Na5ErMo4O16 [I41/a] by r2SCAN shifted to the HSE06 gap (remark: 4f levels left out) → direct optical absorption onset E_onset at 1 μm⁻¹ 5.42 eV, theoretical absorption onset energy minus bandgap 0.10 eV, direct optical absorption onset E_onset at 10 μm⁻¹ 5.55 eV, α at 589 nm (direct transitions only) 0.00 per μm, maximum theoretical PV efficiency for a 0.5-micrometer-thick absorber (direct absorption only) 0.0 %
glassy Si–Zr–O (27 at.% Si, 6.3 at.% Zr and 66.7 at.% O) by r2SCAN+rVV10 (remark: a learned potential made the glass) → k_min(300 K) in the Cahill-Pohl model 0.94 W m-1 K-1, high-T Cahill-Watson-Pohl minimum thermal conductivity 1.0 W m-1 K-1, longitudinal acoustic velocity 5.24 km s⁻¹, v_T 2.99 km s⁻¹
HgGaAlTe4 [I-4] by r2SCAN+rVV10 → energy spacing of the two uppermost valence bands 0.00 eV
Ru2NiCuAl4 [Cm], Pt-on-Ni substitution, site fraction 1/4 by r2SCAN+rVV10 → density of states within about 0.4 eV of the Fermi energy 0.327 states/eV per atom
PaOI [R-3m] by r2SCAN+rVV10 → energy separation to the next valence band of the same spin 0.00 eV
Fr2RbIrF6 [Fm-3m] by r2SCAN → energy above hull (E_hull) 0.0 meV atom⁻¹, D_calc 6.78 g/cc, ΔE_f with SOC -2.511 eV atom⁻¹
Ca3Si2P4 [P21/c] by HSE06+SOC → intrinsic electrical conductivity in the most conductive direction divided by the relaxation time at 900 K 0.00083 ×10¹⁸ per Ω m s, undoped σ/τ along the second-best conducting axis at 900 K 0.00058 ×10¹⁸ per Ω m s, electrical conductivity divided by relaxation time (undoped, third-best conducting axis, 900 K) 0.00045 ×10¹⁸ per Ω m s
SmYS2Br2 [Pmm2] by r2SCAN+rVV10 shifted to the HSE06 gap (remark: 4f levels left out) → direct optical absorption onset E_onset at 1 μm⁻¹ 4.10 eV, theoretical absorption onset energy minus bandgap 0.35 eV, direct optical absorption onset E_onset at 10 μm⁻¹ 4.28 eV, α at 589 nm (direct transitions only) 0.00 per μm, maximum theoretical PV efficiency for a 0.5-micrometer-thick absorber (direct absorption only) 0.0 %
La4N2Se3 [C2/m] by r2SCAN+rVV10 → E_form -2.14 eV atom⁻¹
LaRuAs2 [I4/mmm] by r2SCAN → Ru NQCC (absolute value) 38.0 MHz, frequency of the uppermost Ru NQR line 11.4 MHz
mercuric fluoride (100) (Fm-3m) covered by nickel (100) (Fm-3m) by r2SCAN+rVV10 → minimum distance across the interface d_min 1.93 angstrom, interface dipole (ID) -2.34 eV
Ba2CdUO6 [Fm-3m], conduction-band electrons by r2SCAN+SOC (remark: The undoped crystal's own electrons and holes change the coefficient by 10 μV/K or more up to 10¹⁹ per cm³ at 900 K, and the second set's often at heavier doping and lower temperature too. Those values, of which some even have their sign reversed, hang on the gap, and on giving electrons and holes the same relaxation time. r2SCAN usually makes a gap too narrow. HSE06 gives these bands a gap of 3.32 eV; The electrons are so heavy that they may hop rather than move in bands, which the calculation assumes) → thermoelectric power (TEP) at 900 K with doping of 1e+18 per cubic centimetre 836 uV/K, thermoelectric power (TEP) at 900 K with doping of 1e+19 per cubic centimetre -548 uV/K, thermoelectric power (TEP) at 900 K with doping of 1e+20 per cubic centimetre -413 uV/K, thermoelectric power (TEP) at 900 K with doping of 1e+21 per cubic centimetre -208 uV/K
Rh3Pt12Zn [P4/mmm] by r2SCAN → Bader volume averaged over Rh sites 13.4 Å^3, Bader volume averaged over Pt sites 15.7 Å^3, Bader volume averaged over Zn sites 9.7 Å^3
Y3PSb2 [I4/mmm] by PBEsol → E_form -1.31 eV atom⁻¹
ScZrAu2 [Pm] by r2SCAN → density of states at the Fermi energy 0.64 per eV per atom
olivine-type Mn2SnSe4 by r2SCAN+rVV10 (remark: without LO-TO splitting) → ω_max(Γ) 261 cm-1